ZrNi₂Si₂ in I4/mmm by r2SCAN meta-GGA → rms displacement of Zr along c at 298 K 0.071 angstrom, root mean square atomic displacement (Zr, ⊥ c, 298 K) 0.065 angstrom, rms displacement of Ni along c at 298 K 0.074 angstrom, root mean square atomic displacement (Ni, ⊥ c, 298 K) 0.067 angstrom, rms displacement of Si along c at 298 K 0.066 angstrom, root mean square atomic displacement (Si, ⊥ c, 298 K) 0.067 angstrom
HfTi₂Ni₃PdAs₄ in Pm by r2SCAN meta-GGA → rms vibrational amplitude of As in the a direction at 298 K 0.071 angstrom, rms displacement of As along the b axis at 298 K 0.067 angstrom, rms displacement of As along c at 298 K 0.073 angstrom
NaNd₃GeS₇ in P6₃ by r2SCAN meta-GGA → rms displacement of Na along c at 298 K 0.097 angstrom, root mean square atomic displacement (Na, ⊥ c, 298 K) 0.098 angstrom, rms displacement of Nd along c at 298 K 0.090 angstrom, root mean square atomic displacement (Nd, ⊥ c, 298 K) 0.085 angstrom, rms displacement of Ge along c at 298 K 0.074 angstrom, root mean square atomic displacement (Ge, ⊥ c, 298 K) 0.088 angstrom
CePtIn in P6̄2m by r2SCAN meta-GGA → rms displacement of Ce along c at 298 K 0.086 angstrom, root mean square atomic displacement (Ce, ⊥ c, 298 K) 0.089 angstrom, rms displacement of Pt along c at 298 K 0.091 angstrom, root mean square atomic displacement (Pt, ⊥ c, 298 K) 0.097 angstrom, rms displacement of In along c at 298 K 0.095 angstrom, root mean square atomic displacement (In, ⊥ c, 298 K) 0.088 angstrom
Mn₄Ta₂O₉ in P3̄c1 by r²SCAN+U → rms displacement of Mn along c at 298 K 0.089 angstrom, root mean square atomic displacement (Mn, ⊥ c, 298 K) 0.078 angstrom, rms displacement of Ta along c at 298 K 0.060 angstrom, root mean square atomic displacement (Ta, ⊥ c, 298 K) 0.065 angstrom, rms displacement of O along c at 298 K 0.086 angstrom, root mean square atomic displacement (O, ⊥ c, 298 K) 0.079 angstrom
Cr₅B₃ in I4/mcm by r2SCAN meta-GGA → rms displacement of Cr along c at 298 K 0.052 angstrom, root mean square atomic displacement (Cr, ⊥ c, 298 K) 0.051 angstrom, rms displacement of B along c at 298 K 0.065 angstrom, root mean square atomic displacement (B, ⊥ c, 298 K) 0.060 angstrom